Calculated properties

## Mn$_2$Ti$_3$S$_8$ [C2/m]
r2SCAN results
single-crystal elastic constant C11: 92.8 GPa
single-crystal elastic constant C12: 34.9 GPa
single-crystal elastic constant C13: 38.3 GPa
single-crystal elastic constant C22: 137 GPa
single-crystal elastic constant C23: 47.6 GPa
single-crystal elastic constant C33: 129 GPa

## devitrite (Na$_2$Ca$_3$Si$_6$O$_{16}$)
r2SCAN results
single-crystal elastic constant C45: 0.8 GPa
single-crystal elastic constant C46: -5.3 GPa
single-crystal elastic constant C56: 1.1 GPa

## Ti$_2$PtCu [P2$_1$/m]
r2SCAN results
single-crystal elastic constant C44: 62.8 GPa
single-crystal elastic constant C55: 42.1 GPa
single-crystal elastic constant C66: 66.0 GPa
single-crystal elastic constant C15: 21.6 GPa
single-crystal elastic constant C25: -9.6 GPa
single-crystal elastic constant C35: 2.8 GPa

## CaMgNiH$_4$ [P2$_1$3]
r2SCAN results
single-crystal elastic constant C11: 92.9 GPa
single-crystal elastic constant C12: 30.0 GPa
single-crystal elastic constant C44: 33.4 GPa

## Ti$_3$Ni$_4$Al [P4/mmm]
r2SCAN results
single-crystal elastic constant C11: 256 GPa
single-crystal elastic constant C12: 104 GPa
single-crystal elastic constant C13: 159 GPa
single-crystal elastic constant C33: 207 GPa
single-crystal elastic constant C44: 56.8 GPa
single-crystal elastic constant C66: 29.5 GPa

## MnNb$_4$O$_{12}$ [P1]
r²SCAN+U results
single-crystal elastic constant C24: 20.0 GPa
single-crystal elastic constant C25: -1.1 GPa
single-crystal elastic constant C26: -3.3 GPa
single-crystal elastic constant C34: 11.7 GPa
single-crystal elastic constant C35: 8.4 GPa
single-crystal elastic constant C36: 1.9 GPa

## Y$_2$RhZn$_3$ [Cm]
r2SCAN results
single-crystal elastic constant C44: 30.7 GPa
single-crystal elastic constant C55: 33.4 GPa
single-crystal elastic constant C66: 22.6 GPa
single-crystal elastic constant C15: -2.5 GPa
single-crystal elastic constant C25: 12.1 GPa
single-crystal elastic constant C35: -1.4 GPa

## Ta2SiTe4 [P21/c]
r²SCAN+rVV10 results
single-crystal elastic constant C46: 2.4 GPa